Simulation summary

BaBi₂B₄O₁₀ (P2₁/c); r2SCAN meta-GGA; electron Frohlich coupling: 3.72; electron polaron binding: 217 meV; electron polaron mass: 3.3 m_e; mean longitudinal polar phonon: 55 meV
Sr₃Si₂As₄ (C2/c); r2SCAN+rVV10 and r2SCAN; electron Frohlich coupling: 0.872; electron polaron binding: 21 meV; electron polaron mass: 0.49 m_e; hole Frohlich coupling: 0.861; hole polaron binding: 21 meV; hole polaron mass: 0.51 m_e